Simulation summary

Task: estimate the GGA-PBEsol result for ScZn2LiSe4 in I-42m.
Answer: lowest optical phonon at the zone centre (negative if imaginary) 62.76 cm⁻¹, mean electronic relative permittivity 6.429, long-wavelength refractive index (mean over directions) 2.535 and birefringence (extraordinary less ordinary index) 0.075

Q: What does GGA-PBEsol give for SrCd2PtPb in I4mm (on the lattice of SrMg2PtPb)?
A: The lowest optical phonon at the zone centre (negative if imaginary) is 45.83 cm⁻¹.

Task: estimate the PET-OMAD-S+D3(BJ) (machine-learned potential) result for AuCOBr in Pmn21 (on the lattice of CuCOBr).
Answer: lowest optical phonon at the zone centre (negative if imaginary) 25.84 cm⁻¹

Task: estimate the GGA-PBEsol result for TaMo in Imma.
Answer: lowest optical phonon at the zone centre (negative if imaginary) 146.9 cm⁻¹, electron-phonon coupling constant λ 0.268 and electrons' mean free path at 300 K 15.21 nm